r2SCAN run on monoclinic Hf4Rh5Ir [C2/m] finished: mean imaginary dielectric constant ε₂ due to interband transitions at wavelengths of 800 to 2500 nm = 39
r2SCAN run on tetragonal Sc3Ni2Ga [P4/mmm] finished: Fermi-level density of states = 0.63 per eV per atom
r2SCAN+rVV10 with HSE06 band edges run on BaGeF6(11-20) (R-3m)/GeSb2Te4(0001) (R-3m) heterointerface finished: ΔE_v (BaGeF6 relative to GeSb2Te4) = -5.79 eV, ΔE_c (BaGeF6 relative to GeSb2Te4) = 2.54 eV
r2SCAN+U run on trigonal SrFeRhO6 [P312] finished: energy above the hull (EAH) = 98 meV/atom, calculated density = 4.83 g cm⁻³
r2SCAN with HSE06 band edges run on Y2In on ZnSe(001) (remark: this method failed its lab check) finished: n-type SBH = 0.42 eV, p-type SBH = 1.87 eV
r2SCAN+rVV10 run on orthorhombic GeSb2O5 [Cmc21] finished: incompressibility = 57 GPa
r2SCAN + spin-orbit coupling run on CuAu-ordered CuInSe2, holes in the valence band (remark: The undoped crystal's own electrons and holes change the coefficient by 10 μV/K or more up to 10¹⁹ per cm³ at 300 K, up to 10²⁰ at 600 K and up to 10²⁰ at 900 K, and the second set's often at heavier doping and lower temperature too. Those values, of which some even have their sign reversed, hang on the gap, and on giving electrons and holes the same relaxation time. r2SCAN usually makes a gap too narrow) finished: peak relaxation-time-normalized power factor at room temperature with S at least 100 μV K⁻¹ in absolute value = 13 ×10¹⁰ W/(m K² s)
r2SCAN+rVV10 run on triclinic YIn30MoSe40S8 [P1] finished: incompressibility = 45 GPa
r2SCAN+rVV10 run on triclinic AuIrF6 [P-1] finished: magnitude of the Au spin magnetic moment with spin-orbit coupling = 0.47 μB
LDA run on monoclinic Ga2Se2S [Cm], -4.5% biaxial strain in the (100) plane, other dimensions held finished: computed electronic band gap = 0.86 eV
r2SCAN run on rhombohedral Li2Cu5S5 [R3m] finished: volume per atom = 15.7 Å3/atom
r2SCAN + spin-orbit coupling run on tetragonal Ti3Pt4Sb4 [I-42m] (remark: The undoped crystal's own electrons and holes change the coefficient by 10 μV/K or more up to 10¹⁹ per cm³ at 900 K, and the second set's often at heavier doping and lower temperature too. Those values hang on the gap, and on giving electrons and holes the same relaxation time. HSE06 gives these bands a gap of 1.37 eV) finished: ratio of electrical conductivity to relaxation time at 600 K without doping = 0.0017 ×10¹⁸ per Ω m s, ratio of electrical conductivity to relaxation time at 900 K without doping = 0.053 ×10¹⁸ per Ω m s